Simulation summary

monoclinic Ag2InGaTe2Se2 [C2, #5] by r2SCAN+rVV10 and r2SCAN -> elastic tensor component C11 77.8 GPa, elastic tensor component C12 44.6 GPa, elastic tensor component C13 32.2 GPa, elastic tensor component C22 59.7 GPa, elastic tensor component C23 45.1 GPa, elastic tensor component C33 74.4 GPa
six-layer hexagonal barium ruthenate(10-10) surface, top layer a half layer of Ba2Ru2, then O by DFT (r2SCAN) -> direction-averaged surface stress (tensile positive) -0.5 N/m
monoclinic Cu2MgSiTe3S [Cm, #8], electron transport by HSE06+SOC -> thermopower at 600 K for a doping level of 1e+18 cm⁻³ -508 μV K⁻¹, thermopower at 600 K for a doping level of 1e+19 cm⁻³ -314 μV K⁻¹, thermopower at 600 K for a doping level of 1e+20 cm⁻³ -148 μV K⁻¹, thermopower at 600 K for a doping level of 1e+21 cm⁻³ -78 μV K⁻¹
C14 Laves phase YRe2(10-11) surface by r2SCAN+rVV10 -> work function 3.16 eV
PtPBr2 [Cm] by r2SCAN+rVV10 -> area-normalized exfoliation energy 21.0 meV/Å², energy per atom required to isolate a layer from the bulk 62 meV per atom, monolayer DOS at E_F 0.28 per eV per atom, vacuum potential jump across the isolated layer 1.00 eV, layer thickness between outermost atomic planes 5.01 Å
triclinic C12H28N6NiS2 [P-1, #2] by r2SCAN+rVV10 -> bulk modulus B 12 GPa
K2YAcTe4 [P2/m] by r2SCAN+rVV10 -> shortest Y–Te distance 3.13 Å, shortest Ac–Te distance 3.30 Å, shortest K–Te distance 3.45 Å
hexagonal MoNiP2(10-14) surface [P63/mmc, #194], top layer P, then P and Mo2Ni2 by DFT (r2SCAN) -> direction-averaged surface stress (tensile positive) 3.7 N/m
monoclinic CuHg2F8 [C2/m, #12] by DFT (r2SCAN) -> calculated electronic band gap E_g with SOC included 0.00 eV
orthorhombic Ti4FeRu [Amm2, #38] by DFT (r2SCAN) -> E_f -0.34 eV atom⁻¹
monoclinic Li4AuI2Cl [P2/m, #10] by DFT (r2SCAN) -> volumetric mass density 4.713 g/cm^3, mean nearest-neighbor separation 2.760 Å, a-axis length 6.810 Å, cell length b 4.019 Å, unit-cell parameter c 7.050 Å, conventional unit-cell parameter β 110.2 °
triclinic AgIn24As7Se48 [P1, #1] by r2SCAN+rVV10 -> bulk modulus B 27 GPa
InxGa1−xN (x = 0.75) [P63mc, #186], random solid solution by hybrid DFT (HSE06) -> calculated electronic band gap E_g with SOC included 1.11 eV, calculated band gap bowing parameter 1.02 eV
orthorhombic Gd2Ru2Ir3B4 [Fmmm, #69] by DFT (r2SCAN) -> shortest Ir–B distance 2.12 Å, shortest Ru–B distance 2.21 Å, shortest Gd–Ir distance 3.06 Å
RhPtIn4 [P4/mmm], (100) surface, ending in RhIn2 over PtIn2 and, on the other side, ending in PtIn2 over RhIn2 by DFT (r2SCAN) -> surface energy γ̄ (mean of top and bottom surfaces) 1.00 J/m², tensile surface stress averaged over both faces and all in-plane directions 1.0 N/m
CrPSe3 [P21/m] by r2SCAN+rVV10 -> n(Cr 3d) per atom summed over filled states 4.8, occupied Cr 3d band centre relative to the VBM -2.65 eV, n(P 3p) per atom summed over filled states 3.0, n(Se 4p) per atom summed over filled states 4.4, occupied Se 4p band centre relative to the VBM -3.56 eV